DFT results

Mg5Sc3 (I4/mmm) was studied in vdW-DF2, where its unit cell volume (Z = 2) equals 367.9 Å³. Within r2SCAN+rVV10, monoclinic Tl$_3$MnPa$_2$S$_6$ (thallium manganese protactinium sulfide) (C2/m) is found to have a conventional cell volume (24 atoms) of 598.3 Å³. orthorhombic LaYSc$_2$O$_6$ (lanthanum yttrium scandium oxide) (Pmn2$_1$) was studied in SevenNet-0 (machine-learned potential), where its unit cell volume (Z = 2) equals 261.8 Å³. trigonal SrTa$_2$O$_6$ (strontium tantalum oxide) (P$\bar{3}$1m) was studied in HSE06, where its volume of the conventional unit cell (Z = 1) equals 130.3 Å³. Within GGA-PBE, triclinic Y$_2$TaNbO$_8$ (yttrium tantalum niobium oxide) (P1) is found to have a cell volume V of 146.4 Å³, a number of formula units Z of 1 and a volume per atom of 12.20 Å³. tetragonal Ga$_2$Te$_5$ (gallium telluride) (I4/m) was studied in r2SCAN+rVV10, where its conventional cell volume (Z = 2) equals 440.3 Å³ and its volume per atom equals 31.45 Å³. Within GGA-PBE, cubic NiS (nickel sulfide) (F$\bar{4}$3m) is found to have a unit-cell volume (Z = 4) of 128.6 Å³. monoclinic C$_7$H$_{11}$NO$_3$S (Cc) was studied in r2SCAN+rVV10, where its unit cell volume equals 754.4 Å³ and its number of atoms in the cell equals 92. orthorhombic BiNbO$_4$ (bismuth niobium oxide) (Cmc2$_1$) was studied in GGA-PBEsol, where its conventional cell volume (Z = 4) equals 329.4 Å³. Within TPSS, B2 TiAu (Pm$\bar{3}$m) is found to have a volume of the conventional unit cell (Z = 1) of 34.36 Å³. monoclinic KYbSiS$_4$ (P2$_1$) was studied in rVV10, where its volume of the unit cell (Z = 2) equals 342.7 Å³. Within r2SCAN+rVV10, trigonal Hg$_3$CrS$_2$F$_6$ (P$\bar{3}$m1) is found to have a volume of the conventional unit cell of 213.7 Å³, a number of formula units Z of 1 and a volume per atom of 17.81 Å³.